According to PBEsol, ZnSn2Bi [R3m] has a volume of the unit cell (hexagonal axes) of 317.3 Å³ and a number of atoms in the cell of 12.
According to PET-OMAD-S (machine-learned potential), Ca2ZnNBi [P4/mmm] has a volume of the unit cell of 99.62 Å³ and a number of formula units Z of 1.
According to PBE, primitive tetragonal ErRh4B4 has a volume of the unit cell of 210.2 Å³, a number of formula units Z of 2 and a volume per atom of 11.68 Å³.
At the PET-OMAD-S (machine-learned potential) level, BaCaBi2Sb2 [Cm] shows a volume of the unit cell of 401.8 Å³, a number of formula units Z of 2 and a volume per atom of 33.49 Å³.
At the r²SCAN level, Ti5Co2 [C2/c] shows a volume of the unit cell (Z = 4) of 427.0 Å³ and a volume per atom of 15.25 Å³.
According to MACE-MPA-0 (machine-learned potential), LaYCu2Ga6 [Amm2] has a volume of the unit cell (20 atoms) of 376.4 Å³.
At the r²SCAN+D4 level, rhombohedral Bi2Te3 [R-3m] shows a volume of the unit cell (hexagonal axes, Z = 3) of 529.4 Å³.
According to PBE, Al2ZnO4 [R3m] has a volume of the unit cell (hexagonal axes) of 211.6 Å³ and a number of formula units Z of 3.
At the MACE-MPA-0 (machine-learned potential) level, CdBeSSe [P3m1] shows a volume of the unit cell of 85.87 Å³, a number of atoms in the cell of 4 and a volume per atom of 21.47 Å³.
At the r²SCAN+U+rVV10 level, NiW2Cl8 [C2/m] shows a volume of the unit cell of 503.4 Å³ and a number of atoms in the cell of 22.
According to r²SCAN, MoCuRu3Ni3 [Pmm2] has a volume of the unit cell (8 atoms) of 100.5 Å³.
At the r²SCAN level, ScCu4P2 [P42/mnm] shows a volume of the unit cell (Z = 2) of 185.9 Å³.
At the PET-OMat-S (machine-learned potential) level, Na2CaSnSTe3 [Cm] shows a volume of the unit cell of 611.9 Å³ and a number of atoms in the cell of 16.
According to r²SCAN+rVV10, Ta3TeI4Br3 [P3m1] has a volume of the unit cell (11 atoms) of 330.8 Å³.
At the r²SCAN level, AgYIn2I6 [R3] shows a volume of the unit cell (hexagonal axes, 30 atoms) of 1246 Å³ and a volume per atom of 41.53 Å³.
At the PBE level, NiAl5 [R-3c] shows a volume of the unit cell (hexagonal axes) of 541.5 Å³ and a number of atoms in the cell of 36.